First-principles data

At the r²SCAN+U level, Mn1 O7 P2 in No. 2 shows a conventional cell volume (Z = 2) of 236.4 Å³. According to DFT-LDA, O6 Sn1 Sr2 Ti1 in No. 87 has a conventional cell volume of 245.3 Å³ and a number of atoms in the cell of 20.